[PBEsol] AgTeI (space group C2/m, monoclinic): lattice parameter a = 12.87 angstrom, unit-cell parameter b = 4.198 angstrom, unit cell dimension c = 8.073 angstrom, density = 6.532 g cm⁻³, average distance from each atom to its closest neighbor = 2.715 angstrom, β (conventional cell) = 122.3 °
[r2SCAN+rVV10] NaAuThSe₃ (space group Cmcm, orthorhombic): energy above the convex hull = 64 meV atom⁻¹, cohesive energy (E_coh) = 4.58 eV per atom, density = 7.43 g cm⁻³, energy of formation including the spin-orbit interaction = -1.346 eV per atom
[r2SCAN+rVV10] melt-quenched amorphous silicon calcium aluminum oxynitride (Ca/(Si+Ca+Al) = 0.35, Al/(Si+Ca+Al) = 0.09, N/(N+O) = 0.15) (remark: a learned potential made the glass): density = 2.789 g cm⁻³, E-modulus = 88.036 GPa, mean coordination of the cations = 4.732, bond length averaged over all bonds = 2.007 angstrom, formation energy per atom = -2.865 eV per atom
[r2SCAN] RaLuSi₄N₇ (space group P6₃mc, hexagonal): enthalpy of formation = -1.44 eV per atom